Within DFT (PBE), AuCuMn2As2 (space group P-4m2) (remark: another spin order may be lower) is found to have a net magnetisation per formula unit of 6.85 μB.

Na2LaPt2 (space group P-3m1) was studied in r²SCAN+rVV10, where its net magnetisation per formula unit equals 0.00 μB.